Simulation summary

With r²SCAN, we obtain for IrAg2CuAl4 (space group P3m1, trigonal) (-1.6% uniaxial strain along [11-20]) a frequency of the lowest Γ-point optical mode (negative values denote imaginary frequencies) of 44.72 cm⁻¹.
Calculations on CaPb3Ga4O10 (space group P1, triclinic) with GGA-PBEsol yield a frequency of the lowest Γ-point optical mode (negative values denote imaginary frequencies) of 46.12 cm⁻¹.
With MACE-MPA-0 (machine-learned potential), we obtain for BaZnSi (space group P63/mmc) a frequency of the lowest Γ-point optical mode (negative values denote imaginary frequencies) of 65.20 cm⁻¹.
Calculations on TiP (titanium monophosphide) (space group P-6m2, hexagonal) with HISS yield a frequency of the lowest Γ-point optical mode (negative values denote imaginary frequencies) of 299.7 cm⁻¹.
With r²SCAN, we obtain for Pb5C4Ge (space group I-4m2, tetragonal) a frequency of the lowest Γ-point optical mode (negative values denote imaginary frequencies) of 30.42 cm⁻¹.
Calculations on Nb3Mo3IrAl (space group R3, rhombohedral) with MACE-MPA-0 (machine-learned potential) yield a frequency of the lowest Γ-point optical mode (negative values denote imaginary frequencies) of 57.78 cm⁻¹.
With GGA-PBEsol, we obtain for ZrVAs2 (space group P63mc) (remark: not the ground state) a frequency of the lowest Γ-point optical mode (negative values denote imaginary frequencies) of 103.2 cm⁻¹.
Calculations on TiNb2Al9 (space group Fmmm) (at 7.5 GPa) with r²SCAN yield a frequency of the lowest Γ-point optical mode (negative values denote imaginary frequencies) of 138.4 cm⁻¹.